DFT results

tetragonal Cd3P2 by B3LYP → a-axis length 8.959 angstrom, c-axis length 12.640 angstrom [observed: a = 8.76, c = 12.31 Å (tetragonal)]
Zn4Bi2IBr (space group I-4) by hybrid DFT (HSE06) → calculated lowest direct band-gap energy E_dir 0.818 eV
LaTa3O9 (space group P21/m), electrons by r2SCAN+SOC → thermoelectric power at 300 K and a carrier density of 1e+18 cm⁻³ -520 μV K⁻¹, thermoelectric power at 300 K and a carrier density of 1e+19 cm⁻³ -326 μV K⁻¹, thermoelectric power at 300 K and a carrier density of 1e+20 cm⁻³ -164 μV K⁻¹, thermoelectric power at 300 K and a carrier density of 1e+21 cm⁻³ -53 μV K⁻¹
Sc2RhZn (space group P4/mmm, no. 123) by PET-MAD-S 1.6 (machine-learned potential) → lowest optical-branch frequency at the BZ center (negative for an imaginary mode) 123.9 1/cm
YB2 contact to AlP(001) by r2SCAN with HSE06 band edges (remark: this method failed its lab check) → electron barrier height 0.71 eV, hole barrier height 1.55 eV
K3B6O10Br (space group R3m), F on O's site, site 9b at 0.22 0.78 0.49 by hybrid DFT (HSE06) → charge-state transition level (+/-) referenced to the VBM 4.52 eV, charge-state transition level (+/-) under the CBM 2.13 eV
RbAuNpTe3 (space group Cmcm, no. 63), 237Np Mössbauer spectrum by r2SCAN+rVV10 → isomer shift (IS) at the Np site relative to NpAl2 9 mm/s
Ni2PdB (space group Cmcm) by DFT (r2SCAN) → free-carrier plasma energy without interband screening 4.59 eV, unscreened plasma energy (minimum over polarisation directions) 4.36 eV, energy of the lowest plasmon mode 21.35 eV, localised surface plasmon Q factor (−ε1/ε2) for 633 nm light 0.52, opaque-surface solar absorptance α_sol 34 %, visible light transmittance of a 10 nm film 27 %
Ge2ON2 (space group Cmc2_1, no. 36), germanium vacancy (V_Ge) by r2SCAN with HSE06 band edges (remark: further charges may be stable) → charge-state transition level (2-/4-) referenced to the VBM 4.12 eV, charge-state transition level (2-/4-) under the CBM 0.31 eV
ordered Hf0.5Ti0.5N (space group I4_1/amd, no. 141) by SevenNet-0 (machine-learned potential) → lowest optical-branch frequency at the BZ center (negative for an imaginary mode) 98.39 1/cm
U2PS (space group R-3m, no. 166) by DFT (r2SCAN) → magnitude of the U spin magnetic moment with spin-orbit coupling 2.06 μ_B, total spin moment (SOC included) 4.88 μB per formula unit
Tl2CdZnF6 (space group Fm-3m), on the lattice of Cs2CdZnF6 by DFT-PBEsol → lowest optical-branch frequency at the BZ center (negative for an imaginary mode) -28.16 1/cm